r2SCAN+rVV10 predicts that RbCs$_{3}$OCl$_{2}$ (Immm, #71) has an energy above the convex hull of 58 meV atom⁻¹, an atomization energy per atom of 3.02 eV/atom and a crystallographic density D$_{x}$ of 3.63 g/cc.
r2SCAN+rVV10 predicts that RaHCl$_{3}$ (P2$_{1}$/c, #14) has an energy above the convex hull of 43 meV atom⁻¹, an atomization energy per atom of 3.58 eV/atom, a crystallographic density D$_{x}$ of 4.06 g/cc and a formation energy with SOC of -1.990 eV/atom.